compound, space group, system, theory, remark, result, experiment
BaY2Te4, Pnma, -, r²SCAN+rVV10, -, isochoric specific heat at 298 K 0.207 J/(g K), -
YB4, P4/mbm, -, r2SCAN, -, "mean linear thermal expansion at 300 K in the full quasi-harmonic approximation by r2SCAN 5.6 10⁻⁶/K; share of the positive part of the expansion at 300 K that modes with a negative Grüneisen parameter cancel, by r2SCAN 0.00 %; thermal pressure coefficient from 300 to 1000 K by r2SCAN 4.02 MPa/K", linear thermal expansion coefficient = 7.68 10⁻⁶/K (293 to 1273 K)
Ni2Pt2Cu3, C2/m, -, r2SCAN, -, field gradient Vzz (Ni) -1.71 ×10²¹ V/m²; quadrupole coupling size (Ni) 6.71 MHz; highest NQR line (Ni) 3.46 MHz, -
CS2, Pa-3, -, HSE12s, -, computed band gap 4.1 eV, -
KVP2O7, P21/c, -, r²SCAN+U, -, effective density of valence states at 300 K 1.1e+21 per cm³; distance to the next valence band of its spin 0.00 eV; distance to the valence top of the other spin 1.74 eV, -
rock-salt CaTe, -, -, PBE0, -, bulk modulus 39 GPa, bulk modulus = 41.8 GPa (rocksalt)
SrYF5, C2/c, "missing F atom, Wyckoff position 8f (0.24, 0.46, 0.6)", r²SCAN with HSE06 band edges, further charges may be stable, emission width at 300 K (hole capture at charge 0) 0.82 eV, -
MnNi3, P63/mmc, -, r²SCAN+SOC, -, "orbital moments (spins along c, Ni) 0.039 μB; orbital moments (spins along a, Ni) 0.036 μB", -
Ba3FeN3, P6_3/m, -, r2SCAN, -, electrons outside the atoms per formula unit 0.10, -
Cd4TeSe3, Pmm2, "Se vacancy, site 2g at 0 0.26 0.78, in the growth that favours it most", r²SCAN+rVV10 with HSE06 band edges, further charges may be stable, formation energy with Fermi level at valence band top (charge +2) 0.06 eV; formation energy with Fermi level at valence band top (charge +1) 1.25 eV; formation energy with Fermi level at valence band top (charge 0) 1.62 eV, -
BaAg2Al4, Cmmm, -, r2SCAN, -, absorption of a small sphere in water (400 to 700 nm) 11 μm²/μm³; absorption of a small sphere in water (700 to 1350 nm) 3.5 μm²/μm³, -
Sc8SbAs3Te4, R-3m, -, r2SCAN, -, volume 24 Å³ per atom, -
Ca2YNi4Ga2, C2/m, -, r2SCAN, -, states at the Fermi level 0.62 per eV per atom, -
RbSmP4O12, C2/c, -, r2SCAN, -, highest phonon frequency 1353 cm-1; mean phonon frequency 504 cm-1; Debye temperature of the mean phonon frequency 967 K; widest phonon gap 101 cm-1; zero point energy 93.7 meV/atom; isochoric specific heat at 298 K 0.525 J/(g K), -
BaSn4Te5, Immm, -, r²SCAN+rVV10, -, formation energy -0.6 eV per atom, -
minyulite (KAl2(PO4)2F·4H2O), -, mobile holes (h⁺), r²SCAN+SOC, "The holes are so heavy that they may hop rather than move in bands, which the calculation assumes", Seebeck coefficient at 600 K (doping 1e+18 per cm³) 835 μV/K; Seebeck coefficient at 600 K (doping 1e+19 per cm³) 636 μV/K; Seebeck coefficient at 600 K (doping 1e+20 per cm³) 438 μV/K; Seebeck coefficient at 600 K (doping 1e+21 per cm³) 236 μV/K, -
rhombohedral B(10-11) with an orthorhombic CuTe(001) overlayer, -, -, r²SCAN+rVV10, -, shortest distance across 2.26 Å; interface dipole -0.49 eV, -
TlAgSnF6, P312, -, r2SCAN, -, field gradient Vzz (Tl) -0.011 ×10²¹ V/m²; field gradient's asymmetry (Tl) 0.00; field gradient Vzz (Ag) 4.37 ×10²¹ V/m²; field gradient's asymmetry (Ag) 0.00; field gradient Vzz (Sn) 1.67 ×10²¹ V/m²; field gradient's asymmetry (Sn) 0.00, -
RbCrI3, C2/c, -, r²SCAN+U+rVV10, -, mean Bader charge (Rb) 0.85 e; mean Bader charge (Cr) 1.12 e; mean Bader charge (I) -0.66 e, -
Ba3Pt4Zn2In2, P-3m1, -, r2SCAN, -, states at the Fermi level per eV per atom of its element (Ba 5d) 0.33; states at the Fermi level per eV per atom of its element (Pt 5d) 0.14; states at the Fermi level per eV per atom of its element (Zn 3d) 0.006; states at the Fermi level per eV per atom of its element (In 5s) 0.061; states at the Fermi level per eV per atom of its element (In 5p) 0.50, -
K2CeHfS4, P2/m, -, HSE06, -, computed band gap 0.0 eV, -
cubic SrF2, Fm-3m, -, r2SCAN, -, formation energy -4.3 eV per atom, formation enthalpy = -1218 kJ/mol (298 K)
Sm2Zn6Ge3, P-62m, -, r2SCAN, -, states at the Fermi level per eV per atom of its element (Sm 5d) 0.30; states at the Fermi level per eV per atom of its element (Zn 3d) 0.004; states at the Fermi level per eV per atom of its element (Ge 4s) 0.012; states at the Fermi level per eV per atom of its element (Ge 4p) 0.070, -
C12H13N3O4, Cc, -, r²SCAN+rVV10, -, "electrons per atom (filled shells, N 2p) 2.9; band centre from the valence band top (filled shells, N 2p) -6.72 eV", -